Computed values

Q: What does PBEsol give for HfCuGe₂ (P4/nmm)?
A: The unit-cell volume is 126.5 Å³ and the number of formula units Z is 2.